Simulation summary

Compound & Symmetry & Method & Bulk modulus B [GPa] \\
\hline
V₂CuSn & P4/mmm, no. 123 & r²SCAN & 120 \\
La2LuNi2 & Cmmm & HSE & 55 \\
LaRe₂Si₂ & Imma, no. 74 & r²SCAN & 149 \\
MnCo6P4 & P-6m2 & r²SCAN & 218 \\
Li2BeSiO4 & Pc & r²SCAN & 116 \\
AgIn₃ & Pm-3m, no. 221 & GGA-PBEsol & 55 \\
Na₂MoO₃(SeO₃) & P2₁3, no. 198 & r²SCAN & 47 \\
H₅NI₂ & Imm2, no. 44 & PBEsol+D3(BJ) & 16 \\
Ge₂B₂O₅ & P1, no. 1 & r²SCAN & 49 \\
MgCdBe2Te4 & P3m1 & GGA-PBEsol & 46 \\
Sc₄C₂BiP & P-6m2, no. 187 & r²SCAN & 100 \\
HfTi₅Ni₄Zn₂ & I4/mmm, no. 139 & PET-OMat-S (machine-learned potential) & 137 \\
HfTa₂Te₂ & I4mm, no. 107 & r2SCAN+rVV10 & 64 \\
CaAuTl & Pnma, no. 62 & r²SCAN & 54 \\
sodium manganese pyrophosphate (Na₂MnP₂O₇) & P-1, no. 2 & r2SCAN+U & 49 \\
ThSiSe & I4/mmm, no. 139 & r²SCAN & 95 \\
IrIn₂ & Fm-3m, no. 225 & SevenNet-0 (machine-learned potential) & 90 \\
Zr₄Ni₂S & C2/m, no. 12 & r²SCAN & 132 \\
TaAlC₂ & P6₃/mmc, no. 194 & r²SCAN & 255 \\
RbInS2 & I4/mcm & r2SCAN+rVV10 & 29 \\
Nb₃B₃C & Cmcm, no. 63 & r²SCAN & 287 \\
CaBe2Ge2-type YIr₂Si₂ & - & r²SCAN & 194 \\
Hf2Zr3Ga3 & P63/mcm & GGA-PBEsol & 120 \\
HfZr₂N₃ & I4/mmm, no. 139 & GGA-PBEsol & 274 \\